DFT results

With r2SCAN, we obtain for monoclinic CaWO4 (space group P2/c, No. 13) a unit cell volume (Z = 2) of 152.5 Å³.
Calculations on cubic YNbO4 (space group F-43m, No. 216) with BEEF-vdW yield a cell volume of 784.2 Å³ and a number of formula units Z of 4.
Calculations on rhombohedral AlSbO3 (space group R3m, No. 160) with vdW-DF-C09 yield a volume of the unit cell (hexagonal axes, 15 atoms) of 168.3 Å³.
Calculations on cubic Cs2KLuI6 (space group Fm-3m, No. 225) with r²SCAN+rVV10 yield a conventional cell volume of 1911 Å³ and a number of atoms in the cell of 40.
Calculations on tetragonal Fe6PtNi (space group P4/mmm, No. 123) with MACE-MPA-0 (machine-learned potential) yield a unit-cell volume of 99.68 Å³ and a number of atoms in the cell of 8.
Calculations on ScGe (space group P21/m) with vdW-DF2 yield a unit cell volume (Z = 2) of 82.55 Å³.
With r2SCAN, we obtain for cubic Mg3Ta2Al18 (space group Fd-3m, No. 227) a unit-cell volume of 3191 Å³, a number of atoms in the cell of 184 and a volume per atom of 17.34 Å³.
Calculations on tetragonal AgTaF6 (space group P42/mcm, No. 132) with HSE06 yield a unit cell volume (16 atoms) of 251.1 Å³.
With r2SCAN, we obtain for rhombohedral ZrW (space group R-3m, No. 166) a unit cell volume (hexagonal axes) of 350.8 Å³ and a number of formula units Z of 9.
With r2SCAN, we obtain for Zr2Ti2SbAs (space group I4mm) a volume of the unit cell of 229.7 Å³ and a number of formula units Z of 2.
With r2SCAN, we obtain for SnSiGe2 (space group Pmm2) a unit cell volume (8 atoms) of 199.5 Å³.
With r2SCAN, we obtain for triclinic In2GaAlSb2P2 (space group P1, No. 1) a cell volume V (8 atoms) of 216.2 Å³.
With SevenNet-0 (machine-learned potential), we obtain for rutile-type TeO2 a cell volume of 88.60 Å³ and a number of atoms in the cell of 6.
With vdW-DF-C09, we obtain for tetragonal HfZrB2 (space group P4/mmm, No. 123) a volume of the unit cell of 56.62 Å³, a number of formula units Z of 1 and a volume per atom of 14.15 Å³.
Calculations on zinc-blende AlP (space group F-43m, No. 216) with WC yield a unit cell volume of 164.0 Å³ and a number of atoms in the cell of 8.
With r2SCAN, we obtain for tetragonal In2GaAlSb4 (space group I-4, No. 82) a conventional cell volume of 511.9 Å³ and a number of formula units Z of 2.